Formula; Method; Remark; Result
melt-quenched amorphous Hf₀.₇₃La₀.₂₁Ti₀.₀₆O₁.₈₉₅; r2SCAN+rVV10; "a learned potential made the glass; this method failed its lab check; its conductivities tend to be low"; Allen-Feldman thermal conductivity (600 K) 0.919 W/(m K)
melt-quenched amorphous Hf₀.₄Zr₀.₄Ba₀.₂O₁.₈; r2SCAN+rVV10; "a learned potential made the glass; this method failed its lab check; its conductivities tend to be low"; "Allen-Feldman thermal conductivity (100 K) 0.362 W/(m K); Allen-Feldman thermal conductivity (150 K) 0.494 W/(m K); Allen-Feldman thermal conductivity (200 K) 0.592 W/(m K); Allen-Feldman thermal conductivity (250 K) 0.662 W/(m K); Allen-Feldman thermal conductivity (400 K) 0.771 W/(m K); Allen-Feldman thermal conductivity (500 K) 0.804 W/(m K)"
melt-quenched amorphous In₀.₅₆Si₀.₂₅Sn₀.₁₁Zn₀.₀₈O₁.₆₄; r2SCAN+rVV10; "a learned potential made the glass; this method failed its lab check; its conductivities tend to be low"; "Allen-Feldman thermal conductivity (100 K) 0.385 W/(m K); Allen-Feldman thermal conductivity (150 K) 0.493 W/(m K); Allen-Feldman thermal conductivity (200 K) 0.564 W/(m K); Allen-Feldman thermal conductivity (250 K) 0.613 W/(m K); Allen-Feldman thermal conductivity (400 K) 0.689 W/(m K); Allen-Feldman thermal conductivity (500 K) 0.713 W/(m K)"
amorphous Si63Sr21K16 oxide; r2SCAN+rVV10; "a learned potential made the glass; this method failed its lab check; its conductivities tend to be low"; Allen-Feldman thermal conductivity (600 K) 0.756 W/(m K)
amorphous Sn62Al38 oxide; r2SCAN+rVV10; "a learned potential made the glass; this method failed its lab check; its conductivities tend to be low"; Allen-Feldman thermal conductivity (600 K) 1.04 W/(m K)
melt-quenched amorphous Ta₀.₅₅La₀.₁₈Nb₀.₁₆Hf₀.₁₁O₂.₂₆₅; r2SCAN+rVV10; "a learned potential made the glass; this method failed its lab check; its conductivities tend to be low"; Allen-Feldman thermal conductivity (600 K) 0.800 W/(m K)
melt-quenched amorphous Zr₀.₃₆Hf₀.₂₆Al₀.₂₃Y₀.₁₅O₁.₈₁; r2SCAN+rVV10; "a learned potential made the glass; this method failed its lab check; its conductivities tend to be low"; Allen-Feldman thermal conductivity (600 K) 1.06 W/(m K)
melt-quenched amorphous Ge₀.₂₁As₀.₁₄Sb₀.₂₇S₀.₃₈; r2SCAN+rVV10; "a learned potential made the glass; this method failed its lab check; its conductivities tend to be low"; "Allen-Feldman thermal conductivity (100 K) 0.153 W/(m K); Allen-Feldman thermal conductivity (150 K) 0.166 W/(m K); Allen-Feldman thermal conductivity (200 K) 0.171 W/(m K); Allen-Feldman thermal conductivity (250 K) 0.174 W/(m K); Allen-Feldman thermal conductivity (400 K) 0.177 W/(m K); Allen-Feldman thermal conductivity (500 K) 0.178 W/(m K)"
melt-quenched amorphous Sb₀.₂₈Se₀.₅₂S₀.₂; r2SCAN+rVV10; "a learned potential made the glass; this method failed its lab check; its conductivities tend to be low"; "Allen-Feldman thermal conductivity (100 K) 0.152 W/(m K); Allen-Feldman thermal conductivity (150 K) 0.161 W/(m K); Allen-Feldman thermal conductivity (200 K) 0.164 W/(m K); Allen-Feldman thermal conductivity (250 K) 0.166 W/(m K); Allen-Feldman thermal conductivity (400 K) 0.168 W/(m K); Allen-Feldman thermal conductivity (500 K) 0.169 W/(m K)"
melt-quenched amorphous Ti₀.₇₄Ba₀.₂₆O₁.₇₄; r2SCAN+rVV10; "a learned potential made the glass; this method failed its lab check; its conductivities tend to be low"; Allen-Feldman thermal conductivity (600 K) 0.951 W/(m K)
melt-quenched amorphous Hf₀.₅₈Zr₀.₂₃La₀.₁₉O₁.₉₀₅; r2SCAN+rVV10; "a learned potential made the glass; this method failed its lab check; its conductivities tend to be low"; Allen-Feldman thermal conductivity (600 K) 0.921 W/(m K)
melt-quenched amorphous In₀.₆₄Zn₀.₂₃W₀.₁₃O₁.₅₈; r2SCAN+rVV10; "a learned potential made the glass; this method failed its lab check; its conductivities tend to be low"; Allen-Feldman thermal conductivity (600 K) 0.824 W/(m K)